First-principles data

Task: estimate the r2SCAN result for magnesium titanium oxide (MgTiO3) (#2) (300 K).
Answer: median heat-carrier speed in the most thermally conductive direction 3.5 km/s and median relaxation time τ of the heat carriers in the direction of maximum thermal conductivity 12 ps

Q: What does r2SCAN+rVV10 give for BaGa2Se4 (I422) (at 600 K)?
A: The median velocity of phonons carrying heat along the worst-conducting direction is 1.2 km/s and the median relaxation time of heat-carrying phonons along the lowest-κ direction is 7.3 ps.

Task: estimate the r2SCAN+rVV10 result for rhodium bromide (RhBr3) (#12) (600 K).
Answer: median velocity of phonons carrying heat along the worst-conducting direction 1.1 km/s and median relaxation time of heat-carrying phonons along the lowest-κ direction 16 ps

Q: What does r2SCAN give for KLiZnO2 (C2/m) (at 300 K)?
A: The median heat-carrier speed in the most thermally conductive direction is 2.0 km/s and the median relaxation time τ of the heat carriers in the direction of maximum thermal conductivity is 3.4 ps.

Task: estimate the r2SCAN+rVV10 result for barium lanthanum aluminum sulfide (Ba2LaAlS5) (#36) (600 K).
Answer: median heat-carrier speed in the most thermally conductive direction 1.7 km/s and median relaxation time τ of the heat carriers in the direction of maximum thermal conductivity 3.8 ps

Task: estimate the r2SCAN result for sodium phosphide (NaP2) (#12) (300 K).
Answer: median heat-carrier speed in the most thermally conductive direction 2.6 km/s and median relaxation time τ of the heat carriers in the direction of maximum thermal conductivity 2.5 ps

Task: estimate the r2SCAN+rVV10 result for Ga5As3Se3 (#25) (600 K).
Answer: median velocity of phonons carrying heat along the worst-conducting direction 1.4 km/s and median relaxation time of heat-carrying phonons along the lowest-κ direction 25 ps

Task: estimate the r2SCAN result for strontium yttrium copper sulfide (SrYCuS3) (#62) (600 K).
Answer: median velocity of phonons carrying heat along the worst-conducting direction 2.0 km/s and median relaxation time of heat-carrying phonons along the lowest-κ direction 6.9 ps

Q: What does r2SCAN+rVV10 give for tantalum selenide (TaSe3) (#11) (300 K)?
A: The median velocity of phonons carrying heat along the worst-conducting direction is 1.2 km/s and the median relaxation time of heat-carrying phonons along the lowest-κ direction is 93 ps.

Q: What does r2SCAN+rVV10 give for Pd(NO3)2 (P21/c) (at 300 K)?
A: The median heat-carrier speed in the most thermally conductive direction is 1.9 km/s.

Q: What does r2SCAN+rVV10 give for cesium nickel sulfide (Cs2Ni3S4) (#194) (300 K)?
A: The median heat-carrier speed in the most thermally conductive direction is 1.8 km/s and the median relaxation time τ of the heat carriers in the direction of maximum thermal conductivity is 11 ps.

Task: estimate the r2SCAN+rVV10 result for platinum telluride (PtTe2) (#164) (600 K).
Answer: median velocity of phonons carrying heat along the worst-conducting direction 0.70 km/s and median relaxation time of heat-carrying phonons along the lowest-κ direction 14 ps

Task: estimate the r2SCAN result for Sr2Mn2OSe2F2 (#139) (300 K).
Answer: median velocity of phonons carrying heat along the worst-conducting direction 1.7 km/s and median relaxation time of heat-carrying phonons along the lowest-κ direction 3.7 ps

Q: What does r2SCAN+rVV10 give for Sr2Ca2SbAsO (#107) (300 K)?
A: The median heat-carrier speed in the most thermally conductive direction is 1.9 km/s and the median relaxation time τ of the heat carriers in the direction of maximum thermal conductivity is 10 ps.

Task: estimate the r2SCAN result for sodium platinum oxide (Na2PtO2) (#71) (300 K).
Answer: median heat-carrier speed in the most thermally conductive direction 3.6 km/s and median relaxation time τ of the heat carriers in the direction of maximum thermal conductivity 16 ps

Task: estimate the r2SCAN result for ThAgPO (#129) (600 K) (remark: These force constants put the top of the spectrum at 499 cm⁻¹, where frozen waves give 563, so the fit is doubtful).
Answer: median heat-carrier speed in the most thermally conductive direction 1.8 km/s and median relaxation time τ of the heat carriers in the direction of maximum thermal conductivity 2.3 ps